Compound & Symmetry & System & Method & Remark & Result \\
\hline
orthorhombic La$_{2}$GaGe$_{3}$ & Fmmm & - & r²SCAN & - & resistivity–mean free path product along the worst axis 23.6 ×10⁻¹⁶ Ω m² \\
NbIr2Cu & - & (100) film, about 8 Å thick ({110} on the underlying tetragonal axes), with Zn for the outermost Cu & GGA-PBEsol & - & density of electronic states g(E) within roughly 0.2 eV on either side of the Fermi level 0.935 states/eV per atom \\
a-B$_{0.67}$Si$_{0.33}$O$_{1.09}$N$_{0.383}$ & - & - & r2SCAN+rVV10 & a learned potential made the glass & optical relative permittivity ε$_{opt}$ 2.53; ε(0) 4.32 \\
orthorhombic CuMnCrS$_{4}$ & Imma & - & HSE & - & calculated E$_{g}$ (one spin channel) 1.42 eV \\
monoclinic Sr$_{2}$CrAmO$_{6}$ & P2$_{1}$/c & - & r2SCAN+U & - & magnitude of the Cr spin magnetic moment with spin-orbit coupling 2.34 Bohr magnetons; magnitude of the Am spin magnetic moment with spin-orbit coupling 3.85 Bohr magnetons; total spin moment (SOC included) 6.85 μB per formula unit \\
monoclinic KSmP$_{4}$O$_{12}$ & C2/c & - & r²SCAN & - & E$_{f}$ -2.66 eV atom⁻¹ \\
orthorhombic BaSrMgBi$_{2}$ & Cmc2$_{1}$ & - & r2SCAN + SOC & The undoped crystal's own electrons and holes change the coefficient by 10 μV/K or more up to 10¹⁹ per cm³ at 600 K and up to 10¹⁹ at 900 K, and the second set's often at heavier doping and lower temperature too. Those values, of which some even have their sign reversed, hang on the gap, and on giving electrons and holes the same relaxation time. r2SCAN usually makes a gap too narrow. HSE06 gives these bands a gap of 0.32 eV & undoped thermopower at 300 K with ∇T along c 386 uV/K; undoped thermopower at 600 K with ∇T along c 198 uV/K; undoped thermopower at 900 K with ∇T along c 134 uV/K \\
monoclinic Ca$_{3}$Ag$_{2}$Ge$_{4}$ & C2/m & - & r²SCAN & - & n(Ag 4d) per atom summed over filled states 9.8; silver 4d band centre (filled states only, Fermi level at zero) -5.36 eV; n(Ge 4s) per atom summed over filled states 1.6; germanium 4s band centre (filled states only, Fermi level at zero) -8.68 eV; n(Ge 4p) per atom summed over filled states 3.5; germanium 4p band centre (filled states only, Fermi level at zero) -2.65 eV \\
monoclinic Co(VO)$_{2}$(PO$_{4}$)$_{2}$ & P2$_{1}$/c & - & r2SCAN+U & - & electric field gradient V$_{zz}$ at Co 8.86 ×10²¹ V/m²; quadrupole asymmetry parameter for cobalt 0.88; modulus of the cobalt nuclear quadrupole coupling e²Qq/h 89.9 MHz; highest pure quadrupole resonance frequency of cobalt 17.7 MHz; electric field gradient V$_{zz}$ at V 7.17 ×10²¹ V/m²; quadrupole asymmetry parameter for vanadium 0.16 \\
monoclinic Rb$_{2}$KTlBr$_{4}$ & P2/m & neutral Rb monovacancy (site 2 of 2), supercell of 32 atoms & r²SCAN & - & mean radial displacement of the defect's first coordination shell (positive outward) 0.126 angstrom; maximum displacement of a host atom from its unrelaxed position 0.208 angstrom \\
ScAg2In & Fm-3m & - & r²SCAN & - & G 29 GPa; elastic modulus (E) 78 GPa \\
hexagonal Zr$_{2}$Sb & P-62m & - & r²SCAN & - & n(Zr 4d) per atom summed over filled states 3.2; zirconium 4d band centre (filled states only, Fermi level at zero) -2.09 eV; n(Sb 5s) per atom summed over filled states 1.4; antimony 5s band centre (filled states only, Fermi level at zero) -10.65 eV; n(Sb 5p) per atom summed over filled states 3.6; antimony 5p band centre (filled states only, Fermi level at zero) -4.07 eV \\